Computed values

Compound, Symmetry, Method, Result
monoclinic ordered Mg0.75Zn0.25Se0.25S0.5Te0.25, C2, MS-PBEl, hole mass (harmonic mean over directions) 0.661 m_e
cubic Cs2KAlCl6, Fm-3m, r2SCAN+rVV10, energy of formation -2.21 eV/atom
tetragonal AgI, -, r2SCAN+rVV10, mean Bader charge (Ag) 0.31 e; mean Bader charge (I) -0.31 e
MgNbO3F, C2/m, r2SCAN shifted to the HSE06 gap, refractive index at 589 nm (nearly perpendicular to the bc plane) 1.79; refractive index at 589 nm (along b) 1.80; refractive index at 589 nm (at 6° from c) 1.94